DFT results

Q: What does r2SCAN+U give for CoK3F6 (Fm-3m, No. 225)?
A: The total magnetic moment per atom is 0.00 μB per atom.